- α-GaN, defect pair of Li at an interstitial site and Li substituting for Ga: HSE (remark: shallow levels aren't counted) highest stable charge state 1 e, q_min (most negative stable charge) -1 e
- zinc-blende GaAs in F-43m, defect pair of Te substituting for As and Sn substituting for Ga: HSE (remark: shallow levels aren't counted) highest stable charge state 2 e, q_min (most negative stable charge) 0 e
- ordered Hf0.5Zr0.5O2 in Pc, defect pair of interstitial O and Si substituting for Hf, an ordered alloy: HSE (remark: shallow levels aren't counted) highest stable charge state 2 e
- zinc-blende InP, defect pair of the In vacancy and Be substituting for In: HSE (remark: Be_In–v_In(0) can rearrange into a lower defect; the host may rearrange around Be_In–v_In(0); Be_In–v_In can rearrange into a lower defect; shallow levels aren't counted) highest stable charge state 0 e